First-principles data

compound; symmetry; theory; result
monoclinic Ca3YHf2As6; C2/m; MACE-MPA-0 (machine-learned potential); unit cell volume (Z = 2) 572.2 Å³
tetragonal MgBeS2; I-42d; r2SCAN meta-GGA; "unit cell volume 290.4 Å³; number of formula units Z 4"
trigonal Ba2Zr6N9; P-31m; GGA-PBEsol; "unit cell volume 249.4 Å³; number of formula units Z 1; volume per atom 14.67 Å³"
tetragonal HgZnTe2; P-4m2; DFT-LDA; "unit cell volume 121.9 Å³; number of formula units Z 1"